half-Heusler TiCoSb, C-on-Sb substitution (C_Sb), defect formation energy minimized over growth conditions by r2SCAN with HSE06 band edges => formation energy (EF = Eg/2) 4.76 eV
LiH (Fm-3m), Zn on Li's site, in the growth that favours it most by r2SCAN with HSE06 band edges (remark: further charges may be stable) => formation energy (EF = Eg/2) 1.00 eV
ordered Cd0.75Zn0.25S (P-43m), Li-on-Cd substitution (Li_Cd), defect formation energy minimized over growth conditions by r2SCAN with HSE06 band edges => formation energy (EF = Eg/2) 0.34 eV
Sr6ZrO8 (Fm-3m), Zr on Sr's site, in the growth that favours it most by r2SCAN with HSE06 band edges (remark: further charges may be stable) => formation energy (EF = Eg/2) -1.55 eV
ordered Cd0.5Zn0.5Te (Cm), Te vacancy (V_Te), 2a site (0.44, 0, 0.79), most favorable growth conditions for the defect by r2SCAN+rVV10 with HSE06 band edges => formation energy (EF = Eg/2) 1.47 eV
MgCN2 (P63/mmc), interstitial Li, in the growth that favours it most by r2SCAN with HSE06 band edges (remark: further charges may be stable) => formation energy (EF = Eg/2) 1.21 eV
YAl7N8 (Cm), C-on-N substitution (C_N), 2a site (0.7, 0, 0.01), most favorable growth conditions for the defect by r2SCAN with HSE06 band edges (remark: further charges may be stable) => formation energy (EF = Eg/2) 0.76 eV
Ba2In5P5 (Pnma), Si-on-P substitution (Si_P), 4c position, (x, y, z) = (0.3, 0.25, 0.12), growth chemical potentials minimizing the defect's E_form by r2SCAN+rVV10 with HSE06 band edges => formation energy (EF = Eg/2) 0.29 eV